Calculated properties

[PET-OMat corrected by r2SCAN, by classical dynamics] NaCrTiO4 (#14) (remark: an upper limit): log10 of Na's tracer diffusion coefficient (or its upper limit) at 600 K with 2% of its sites empty, in dynamics under a potential corrected by DFT = -7.83 cm²/s, log ionic conductivity of Na (or its upper limit) at 600 K with 2% of its sites empty = -3.21 log₁₀ of S/cm